Computed values

With DFT-r2SCAN, we obtain for ordered Y₂Hf₁.₅Zr₁.₅O₉ (#8) a density of 6.129 g/cm^3, a mean nearest-neighbor separation of 2.089 Å, a unit cell dimension a of 16.76 Å, a unit-cell parameter b of 5.849 Å, a c lattice constant of 9.948 Å and a lattice parameter β (conventional cell) of 126.2 °.
Calculations on melt-quenched amorphous Si₀.₈₅P₀.₁₅Ox with r²SCAN+rVV10 (remark: a learned potential made the glass) yield a density of 2.269 g/cm^3, a modulus of elasticity of 64.554 GPa, a mean coordination of the cations of 4.036, a mean bond length of 1.610 Å and a formation energy per atom of -2.844 eV per atom.
With DFT-r2SCAN, we obtain for Ba₂Mo₂O₁₀Sn (#2) (no spin) a density of 4.77 g/cm^3 and a crystal binding energy relative to isolated atoms of 5.61 eV per atom.
With DFT-r2SCAN, we obtain for Zr2IrSn (P-1) a density of 9.73 g/cm^3, an E_hull (compound itself excluded from the hull) of 21 meV/atom, a crystal binding energy relative to isolated atoms of 6.23 eV per atom and a total density of states (TDOS) at EF of 0.48 per eV per atom.
Calculations on melt-quenched amorphous In₀.₄₃Al₀.₂₈Sn₀.₂₁Zn₀.₀₈O₁.₅₇ with r²SCAN+rVV10 (remark: a learned potential made the glass) yield a density of 5.875 g/cm^3, a modulus of elasticity of 123.464 GPa, a mean coordination of the cations of 5.263, a mean bond length of 2.038 Å and a formation energy per atom of -2.150 eV per atom.
Calculations on rhombohedral GeSe with r²SCAN+rVV10 yield a density of 5.49 g/cm^3, an E_hull (compound itself excluded from the hull) of 54 meV/atom and a crystal binding energy relative to isolated atoms of 3.57 eV per atom. Experiment gives GeSe (Pnma) a cohesive energy of 642 kJ/mol (heats of formation). Experiment gives GeSe (orthorhombic, Pnma) a density of 5.529 g/cm³.
With DFT-r2SCAN, we obtain for O₃PbZr (#8) a density of 7.89 g/cm^3. As measured, O3PbZr (Pbam) has a density of 8.3 g/cm³.
With DFT-r2SCAN, we obtain for AgAu₃Ba₂In₄ (#115) a density of 9.01 g/cm^3.
Calculations on melt-quenched amorphous Si₀.₂₉B₀.₂₇Al₀.₂₅Ge₀.₁₉O₁.₇₄ with r²SCAN+rVV10 (remark: a learned potential made the glass) yield a density of 2.711 g/cm^3, a modulus of elasticity of 61.983 GPa, a mean coordination of the cations of 3.848, a mean bond length of 1.639 Å and a formation energy per atom of -2.619 eV per atom.
With r²SCAN+rVV10, we obtain for BaRh2Ge4S6 (Pbca) a density of 5.34 g/cm^3, an E_hull (compound itself excluded from the hull) of 1 meV/atom and a crystal binding energy relative to isolated atoms of 4.64 eV per atom. Measurements on BaRh2Ge4S6 (orthorhombic) find a density of 5.36 g/cm³ (calculated from X-ray cell).
Calculations on amorphous Si88Al12 oxynitride with 66% N with r²SCAN+rVV10 (remark: a learned potential made the glass) yield a density of 2.95 g/cm^3.
Calculations on melt-quenched amorphous S₀.₄Sb₀.₃₃Ge₀.₂₇ with r²SCAN+rVV10 (remark: a learned potential made the glass) yield a density of 4.386 g/cm^3, a modulus of elasticity of 27.477 GPa, a mean coordination number (MCN) of 2.897, a mean bond length of 2.517 Å and a formation energy per atom of -0.089 eV per atom.
With r²SCAN+rVV10, we obtain for Ac₂GaN₃ (#14) a density of 9.11 g/cm^3, an E_hull (compound itself excluded from the hull) of 23 meV/atom and a crystal binding energy relative to isolated atoms of 5.38 eV per atom.
Calculations on K2Ti4O9 (C2/c) with r²SCAN+U yield a density of 3.43 g/cm^3 and an E_hull (compound itself excluded from the hull) of 20 meV/atom.
With r²SCAN+rVV10, we obtain for melt-quenched amorphous Se₀.₄₄Sb₀.₂₇As₀.₁₇Si₀.₁₂ (remark: a learned potential made the glass) a density of 4.64 g/cm^3.
With DFT-r2SCAN, we obtain for Zn19Zr19NbN40 (Cm) a density of 6.16 g/cm^3, an E_hull (compound itself excluded from the hull) of 38 meV/atom, a crystal binding energy relative to isolated atoms of 5.31 eV per atom and a total density of states (TDOS) at EF of 0.14 per eV per atom.
Calculations on amorphous Si92Al8 oxide with r²SCAN+rVV10 (remark: a learned potential made the glass) yield a density of 2.214 g/cm^3, a modulus of elasticity of 72.164 GPa, a mean coordination of the cations of 4.005, a mean bond length of 1.629 Å and a formation energy per atom of -2.979 eV per atom.
With DFT-r2SCAN, we obtain for Fe₅Ir₂Mn (#123) a density of 11.64 g/cm^3, an E_hull (compound itself excluded from the hull) of 52 meV/atom, a crystal binding energy relative to isolated atoms of 5.26 eV per atom and a total density of states (TDOS) at EF of 0.60 per eV per atom.
With DFT-r2SCAN, we obtain for Ir₂Sb₂Sr (#129) a density of 10.7 g/cm^3.
With DFT-r2SCAN, we obtain for LaNaO₂ (#141) a density of 4.90 g/cm^3, an E_hull (compound itself excluded from the hull) of -68 meV/atom and a crystal binding energy relative to isolated atoms of 5.56 eV per atom.
Calculations on S₂SeSnTeZr (#7) (2 + 2 superlattice) with DFT-PBEsol yield a density of 5.146 g/cm^3, a mean nearest-neighbor separation of 2.611 Å, a unit cell dimension a of 7.596 Å, a unit-cell parameter b of 11.15 Å, a c lattice constant of 7.322 Å and a lattice parameter β (conventional cell) of 90.25 °.
Calculations on B₂O₆SiV (#148) with r²SCAN+U yield a density of 3.86 g/cm^3 and an E_hull (compound itself excluded from the hull) of 50 meV/atom.
Calculations on Zn2SeTe (Pmmn) with DFT-r2SCAN yield a density of 6.604 g/cm^3, a mean nearest-neighbor separation of 2.670 Å, a unit cell dimension a of 3.854 Å, a unit-cell parameter b of 5.563 Å, a c lattice constant of 7.912 Å and a ⟨d⟩ from the Zn site to its 6 NNs of 2.771 Å.
With r²SCAN+rVV10, we obtain for Br₃Mo (#189) a density of 4.86 g/cm^3 and a crystal binding energy relative to isolated atoms of 3.38 eV per atom. Experiment gives Br3Mo (phase not stated) a density of 4.89 g/cm³.